{"compound": "Y3RhIr2In3 intermetallic", "space_group": "P-62m, no. 189", "method": "r²SCAN", "unscreened Drude ħω_p [eV]": 3.32, "minimum unscreened plasma energy over polarizations [eV]": 2.76, "lowest volume plasmon energy E_p [eV]": 13.56, "solar absorptance α_s (opaque) [%]": 41, "T_vis of a 10 nm film [%]": 28, "spectral extent of optical hyperbolicity [eV]": 0.00}
{"compound": "FeRhPd intermetallic", "space_group": "I4mm, no. 107", "method": "r²SCAN", "unscreened Drude ħω_p [eV]": 5.91, "minimum unscreened plasma energy over polarizations [eV]": 4.90, "quasi-static Q_LSPR (−ε_1/ε_2) at 633 nm": 0.47, "solar absorptance α_s (opaque) [%]": 30, "T_vis of a 10 nm film [%]": 18, "spectral extent of optical hyperbolicity [eV]": 0.00}
{"compound": "silver gold telluride Ag4Au4Te", "space_group": "I4/mmm, no. 139", "method": "r²SCAN", "unscreened Drude ħω_p [eV]": 5.35, "minimum unscreened plasma energy over polarizations [eV]": 5.03, "quasi-static Q_LSPR (−ε_1/ε_2) at 633 nm": 0.56, "solar absorptance α_s (opaque) [%]": 33, "T_vis of a 10 nm film [%]": 26, "spectral extent of optical hyperbolicity [eV]": 0.00}
{"compound": "lanthanum nickel germanide LaNi2Ge", "space_group": "P63/mmc, no. 194", "method": "r²SCAN", "unscreened Drude ħω_p [eV]": 4.67, "minimum unscreened plasma energy over polarizations [eV]": 2.82, "lowest volume plasmon energy E_p [eV]": 13.06, "quasi-static Q_LSPR (−ε_1/ε_2) at 633 nm": 0.21, "solar absorptance α_s (opaque) [%]": 43, "T_vis of a 10 nm film [%]": 34}